B3LYP predicts that V5Ge3 in I4/mcm has a unit cell volume of 468.8 Å³, a number of formula units Z of 4 and a volume per atom of 14.65 Å³.

DFT-PBEsol gives Fe$_{3}$Co$_{3}$IrIn in Pmmm, no. 47 a unit cell volume (8 atoms) of 99.89 Å³.

DFT (r2SCAN) gives LaPtC in P4/mmm, no. 123 a unit cell volume (Z = 1) of 58.77 Å³.

DFT (r2SCAN) predicts that Ca3Ir4Si4 in I-43m has a unit cell volume (22 atoms) of 408.8 Å³.

DFT (LDA) predicts that IrCo$_{3}$Si$_{8}$ in Cmmm, no. 65 has a unit cell volume of 309.1 Å³ and a number of formula units Z of 2.

optB86b-vdW gives fcc palladium a unit cell volume (4 atoms) of 59.58 Å³.

PET-OMat-S (machine-learned potential) predicts that Sc$_{2}$GaAlO$_{6}$ in Cm, no. 8 has a unit cell volume of 227.9 Å³ and a number of atoms in the cell of 20.

DFT (r2SCAN) predicts that La$_{2}$RhPdB$_{2}$N$_{2}$ in C2, no. 5 has a unit cell volume (48 atoms) of 683.7 Å³.

DFT (r2SCAN) predicts that Ta$_{2}$Pd$_{3}$ in Fmmm, no. 69 has a unit cell volume (20 atoms) of 317.4 Å³ and a volume per atom of 15.87 Å³.

DFT-PBEsol predicts that HfZr$_{2}$S$_{6}$ in Immm, no. 71 has a unit cell volume of 353.1 Å³ and a number of atoms in the cell of 18.

DFT (r2SCAN) gives Li$_{2}$CaAs$_{2}$ in I4/mmm, no. 139 a unit cell volume of 191.0 Å³ and a number of formula units Z of 2.

PET-OMAD-S (machine-learned potential) gives zircon (ZrSiO$_{4}$) a unit cell volume (24 atoms) of 261.7 Å³ and a volume per atom of 10.90 Å³.

SevenNet-0+D3(BJ) (machine-learned potential) predicts that C30H36Br2N2O4 in P-1 has a unit cell volume of 668.6 Å³ and a number of formula units Z of 1.

hybrid DFT (HSE06) gives CaAl$_{2}$Si$_{2}$O$_{8}$ (CAS2) in P$\bar{3}$, no. 147 a unit cell volume (Z = 1) of 167.5 Å³.

DFT (r2SCAN) gives Sc$_{6}$Se$_{3}$TeO$_{2}$ in C2/m, no. 12 a unit cell volume (Z = 2) of 433.2 Å³.

r2SCAN+rVV10 gives TlAsO$_{2}$ in Cc, no. 9 a unit cell volume of 293.1 Å³ and a number of formula units Z of 4.

r2SCAN+rVV10 gives CoPt$_{2}$IrTe$_{6}$ in P$\bar{3}$m1, no. 164 a unit cell volume of 1873 Å³ and a number of atoms in the cell of 80.

MACE-MPA-0 (machine-learned potential) predicts that NiCo$_{2}$Ge$_{2}$ in P3m1, no. 156 has a unit cell volume (Z = 1) of 64.84 Å³.

DFT-PBEsol gives Cd4Hg2SeSTe4 in C222 a unit cell volume of 758.6 Å³, a number of atoms in the cell of 24 and a volume per atom of 31.61 Å³.

PET-OMat-S (machine-learned potential) gives manganese titanate-II a unit cell volume (hexagonal axes, Z = 6) of 334.1 Å³.

DFT (r2SCAN) predicts that ordered Cd$_{0.5}$Zn$_{0.5}$Te in P3m1, no. 156 has a unit cell volume of 126.3 Å³ and a number of atoms in the cell of 4.

AM05 gives CuCrO2 in R-3m a unit cell volume (hexagonal axes, Z = 3) of 125.8 Å³ and a volume per atom of 10.48 Å³.

PET-OMat-S (machine-learned potential) predicts that Ti$_{2}$Rh in Fd$\bar{3}$m, no. 227 has a unit cell volume (Z = 8) of 368.4 Å³.

optB86b-vdW gives SrMg$_{2}$H$_{6}$ in P4/mmm, no. 123 a unit cell volume of 114.0 Å³ and a number of formula units Z of 1.